r2SCAN predicts that Au2O3 (Fdd2) (at 600 K) has a grain-interior phonon thermal conductivity parallel to a at 100 nm grain size of 13 W/m-K, an intragrain lattice thermal conductivity along b for a grain size of 100 nm of 8.6 W/m-K and a κ<sub>L</sub> along c in a single 100 nm grain of 4.6 W/m-K.

WC predicts that V<sub>2</sub>TiBaO<sub>8</sub> (P-3m1, No. 164) has a G<sub>VRH</sub> of 32.00 GPa, a polycrystalline Young's modulus (Hill) of 85.22 GPa, an elastic stiffness constant C<sub>11</sub> of 152.0 GPa, an elastic stiffness constant C<sub>12</sub> of 85.11 GPa and an elastic stiffness constant C<sub>13</sub> of 47.16 GPa.

r2SCAN predicts that Ca4Au3Sn (R-3m) (remark: metallic, and in good metals electrons carry most of the heat) has a B/G of 1.96, a v<sub>l</sub> of 3.40 km s⁻¹, a speed of sound (transverse waves) of 1.87 km s⁻¹, an average sound velocity of 2.09 km s⁻¹, a Debye characteristic temperature of 214 K and a κ<sub>L</sub>,min of 0.47 W/m-K.

r2SCAN gives Co2SbTe3 (Pm) a worst-axis ρ<sub>0λ</sub> of 36.5 ×10⁻¹⁶ Ω m² and a degree of transport spin polarisation of 96 %.

r2SCAN+SOC gives holes in SmRh3C (Pm-3m) (remark: The undoped crystal's own electrons and holes change the coefficient by 10 μV/K or more up to 10²⁰ per cm³ at 300 K, up to 10²¹ at 600 K and up to 10²¹ at 900 K, and the second set's often at heavier doping and lower temperature too. Those values, of which some even have their sign reversed, hang on the overlap, and on giving electrons and holes the same relaxation time. r2SCAN can close a real gap. In the DFT code and without spin-orbit coupling, HSE06 gives these bands no gap) a Seebeck coefficient S at T = 900 K and doping concentration 1e+18 cm⁻³ of -12 μV K⁻¹, a Seebeck coefficient S at T = 900 K and doping concentration 1e+19 cm⁻³ of -12 μV K⁻¹, a Seebeck coefficient S at T = 900 K and doping concentration 1e+20 cm⁻³ of -11 μV K⁻¹ and a Seebeck coefficient S at T = 900 K and doping concentration 1e+21 cm⁻³ of 8 μV K⁻¹.

r2SCAN gives Pd8Au2Ge (C2/m) an ω<sub>p</sub> of 3.26 eV, a root mean square (RMS) electron velocity on the Fermi surface of 3.16 ×10⁵ m/s, a resistivity–mean free path product (ρλ) of 18.4 ×10⁻¹⁶ Ω m², a smallest intraband plasma frequency of 2.51 eV, a ħω_p (max) of 3.99 eV and a ρ × λ (best axis) of 14.3 ×10⁻¹⁶ Ω m².

r2SCAN predicts that a self-localized hole in RbIO<sub>4</sub> (I4<sub>1</sub>/a, No. 88) has a polaron self-trapping energy of 1.09 eV, a level energy relative to the VBM (E − E<sub>VBM</sub>) of 3.04 eV, a strain energy of the distorted lattice of 1.95 eV and a hopping barrier of 0.18 eV.

r2SCAN+rVV10 predicts that Tl<sub>2</sub>GeTeO<sub>6</sub> (R3, No. 146) has a Tl 6s orbital occupancy per atom of 1.7, a barycentre of the filled part of the Tl 6s band referenced to the valence band edge E<sub>v</sub> of -3.42 eV, a Tl 6p orbital occupancy per atom of 0.7, a barycentre of the filled part of the Tl 6p band referenced to the valence band edge E<sub>v</sub> of -3.34 eV, a Ge 4s orbital occupancy per atom of 0.6 and a barycentre of the filled part of the Ge 4s band referenced to the valence band edge E<sub>v</sub> of -8.69 eV.